Simulation summary

Formula & Space group & Functional & Remark & B$_0$ [GPa] \\
\hline
Y$_2$Sc$_4$Si$_3$O$_2$ & I4/mmm, #139 & r2SCAN & - & 104 \\
NaH2PO4·2H2O & P212121 & r2SCAN & - & 27 \\
HfTi$_3$Se$_8$ & P1, #1 & SevenNet-0+D3(BJ) (machine-learned potential) & doubtful: it relaxed to a cell whose proportions differ from the given one's by over 8% & 60 \\
BaV$_{10}$O$_{15}$ & Cmce, #64 & r2SCAN+U & - & 175 \\
Hf$_3$Ni$_5$ & Cmcm, #63 & r2SCAN & - & 177 \\
MoCoP & Pnma & r2SCAN & - & 265 \\
In$_2$TiSe$_5$ & C2/m, #12 & r2SCAN & - & 37 \\
Zr$_6$CP$_2$ & C2/m, #12 & r2SCAN & - & 141 \\
CsNaSiAs$_2$ & Fddd, #70 & r2SCAN & - & 19 \\
NiCu8 & I4/mmm & PET-OMat-S (machine-learned potential) & - & 151 \\
MnIrSi & P-62m & r2SCAN & - & 201 \\
Mg$_2$ZnSnF$_8$ & Cmmm, #65 & r2SCAN & - & 92 \\
Ba2InAlO5 & Imma & r2SCAN & - & 114 \\
Ti$_3$Ag$_2$ & I4/mmm, #139 & PBEsol & - & 127 \\
Ge$_3$TeSe$_2$ & P3m1, #156 & r2SCAN+rVV10 & - & 40 \\
SrTi$_2$N$_3$ & Immm, #71 & MACE-MPA-0 (machine-learned potential) & - & 134 \\